DFT results

At the r²SCAN level, CsH2F3 (P212121, no. 19) shows a bulk modulus divided by modulus of rigidity of 2.73, a longitudinal sound velocity of 2.17 km/s, a speed of sound (transverse waves) of 1.08 km/s, a Debye sound velocity v_D of 1.21 km/s, a Θ_D of 143 K and a minimum lattice thermal conductivity of 0.38 W/mK.
According to r²SCAN, TiFeIrAl (F-43m, no. 216) has a bulk modulus divided by modulus of rigidity of 1.59, a longitudinal sound velocity of 6.44 km/s, a speed of sound (transverse waves) of 3.77 km/s, a Debye sound velocity v_D of 4.18 km/s, a Θ_D of 527 K and a minimum lattice thermal conductivity of 1.4 W/mK.
At the r²SCAN+rVV10 level, IrTeSe (P3m1, no. 156) (remark: metallic, and in good metals electrons carry most of the heat) shows a bulk modulus divided by modulus of rigidity of 2.64, a longitudinal sound velocity of 3.19 km/s, a speed of sound (transverse waves) of 1.60 km/s, a Debye sound velocity v_D of 1.80 km/s, a Θ_D of 191 K and a minimum lattice thermal conductivity of 0.45 W/mK.
At the r²SCAN level, Ca3ScZn4 (P4/mmm, no. 123) (remark: metallic, and in good metals electrons carry most of the heat) shows a bulk modulus divided by modulus of rigidity of 1.44, a longitudinal sound velocity of 4.69 km/s, a speed of sound (transverse waves) of 2.82 km/s, a Debye sound velocity v_D of 3.12 km/s, a Θ_D of 328 K and a minimum lattice thermal conductivity of 0.72 W/mK.
According to r²SCAN, Sr2CuAgP2 (P-6m2, no. 187) has a bulk modulus divided by modulus of rigidity of 1.52, a longitudinal sound velocity of 4.93 km/s, a speed of sound (transverse waves) of 2.92 km/s, a Debye sound velocity v_D of 3.23 km/s, a Θ_D of 343 K and a minimum lattice thermal conductivity of 0.76 W/mK.
At the r²SCAN level, barium ethanedioate (BaC2O4) (P-1, no. 2) shows a bulk modulus divided by modulus of rigidity of 2.64, a longitudinal sound velocity of 4.08 km/s, a speed of sound (transverse waves) of 2.05 km/s, a Debye sound velocity v_D of 2.30 km/s, a Θ_D of 286 K and a minimum lattice thermal conductivity of 0.80 W/mK.
According to r²SCAN, Ca2RhZn2 (Immm, no. 71) (remark: metallic, and in good metals electrons carry most of the heat) has a bulk modulus divided by modulus of rigidity of 2.93, a longitudinal sound velocity of 4.05 km/s, a speed of sound (transverse waves) of 1.96 km/s, a Debye sound velocity v_D of 2.20 km/s, a Θ_D of 236 K and a minimum lattice thermal conductivity of 0.57 W/mK.
According to r²SCAN+rVV10, AgNb3VS8 (R3m) (remark: metallic, and in good metals electrons carry most of the heat) has a bulk modulus divided by modulus of rigidity of 1.69, a longitudinal sound velocity of 4.63 km/s, a speed of sound (transverse waves) of 2.66 km/s, a Debye sound velocity v_D of 2.96 km/s, a Θ_D of 332 K and a minimum lattice thermal conductivity of 0.79 W/mK.